First-principles data

formula  symmetry  system  functional  remark  energy of cleavage [J m⁻²]
palladium(II) selenite  P2₁/m  two-dimensional crystal, 2 layers  LAK  doubtful: it includes the strain energy of another functional's geometry  0.29